Simulation summary

Q: What does r2SCAN+rVV10 give for rhombohedral TbOBr (#166)?
A: The cell volume (hexagonal axes) is 377.6 Å³ and the number of atoms in the cell is 18.

Task: estimate the HSE06 result for B2 HfCo.
Answer: cell volume (Z = 1) 32.98 Å³

Q: What does r2SCAN+rVV10 give for orthorhombic Sc3Sb2Te (#71)?
A: The cell volume (12 atoms) is 301.9 Å³.

Task: estimate the PBEsol result for monoclinic ZrSnGe2Si4O16 (#8).
Answer: cell volume (48 atoms) 448.9 Å³ and volume per atom 9.352 Å³

Q: What does MACE-MPA-0 (machine-learned potential) give for tetragonal LaIrAs (#109)?
A: The cell volume is 268.0 Å³ and the number of formula units Z is 4.

Q: What does LDA give for chalcopyrite MgSiAs2 (I-42d)?
A: The cell volume is 366.7 Å³, the number of formula units Z is 4 and the volume per atom is 22.92 Å³.

Q: What does r2SCAN give for tetragonal Ca4BiS2I (#139)?
A: The cell volume is 461.2 Å³ and the number of atoms in the cell is 16.

Task: estimate the PBEsol result for orthorhombic Al2In2PAs3 (#38).
Answer: cell volume 395.2 Å³, number of atoms in the cell 16 and volume per atom 24.70 Å³

Task: estimate the PBE result for hexagonal AlV (#187).
Answer: cell volume (Z = 1) 29.00 Å³ and volume per atom 14.50 Å³

Q: What does r2SCAN+rVV10 give for monoclinic In2GeTe6 (#15)?
A: The cell volume is 1355 Å³, the number of formula units Z is 4 and the volume per atom is 37.64 Å³.

Q: What does r2SCAN give for cubic NbRhSb (#216)?
A: The cell volume (12 atoms) is 237.3 Å³ and the volume per atom is 19.77 Å³.

Q: What does HSE06 give for trigonal Sr2LaFeRu2O9 (#164)?
A: The cell volume (Z = 1) is 180.6 Å³.

Task: estimate the PET-MAD-S 1.6 (machine-learned potential) result for TaP (P-6m2).
Answer: cell volume (Z = 1) 31.41 Å³ and volume per atom 15.70 Å³

Q: What does r2SCAN give for rhombohedral RbScTe2 (#166)?
A: The cell volume (hexagonal axes, 12 atoms) is 412.8 Å³.

Q: What does PBEsol give for rhombohedral SnGe3 (#160)?
A: The cell volume (hexagonal axes) is 309.2 Å³, the number of atoms in the cell is 12 and the volume per atom is 25.77 Å³.

Task: estimate the LDA result for rhombohedral Ba2BiSbO6 (#148).
Answer: cell volume (hexagonal axes, 30 atoms) 455.8 Å³ and volume per atom 15.19 Å³